Simulation summary

At the DFT (r2SCAN) level, LaAl₂Si₂ (space group I4/mmm) shows a magnetic moment of 0.00 μB/formula unit.
At the r2SCAN+rVV10 level, Cu4Bi2O (space group P-1) shows a magnetic moment of 0.00 μB/formula unit.
According to r2SCAN+rVV10, Bi25O24Cl27 (space group Cm) has a magnetic moment of 0.00 μB/formula unit.
According to DFT (r2SCAN), scheelite-type LuVO₄ has a magnetic moment of 0.00 μB/formula unit.
At the r2SCAN+U level, Na₁₃Ni₇O₂₀ (space group P2/m) (remark: the magnetic order is undecided) shows a magnetic moment of 1.00 μB/formula unit.
At the r2SCAN+U level, BaLaTi₂O₆ (space group Fm3̄m) shows a magnetic moment of 1.0 μB/formula unit.
According to DFT (r2SCAN), HfV₄B₂ (space group Cmmm) has a magnetic moment of 0.01 μB/formula unit.
At the DFT (r2SCAN) level, La2Mg6Sn3 (space group P-62m) shows a magnetic moment of 0.00 μB/formula unit.
According to DFT (r2SCAN), Li₄MnOF₄ (space group I4/mmm) has a magnetic moment of 0.00 μB/formula unit.
According to DFT (r2SCAN), Fe3CoN (space group Pm-3m) has a magnetic moment of 9.92 μB/formula unit.
According to DFT (r2SCAN), antiperovskite Sr₃PbO (space group Pm3̄m) has a magnetic moment of 0.00 μB/formula unit.
At the DFT (r2SCAN) level, Na₂ZnH₄ (space group Fd3̄m) shows a magnetic moment of 0.00 μB/formula unit.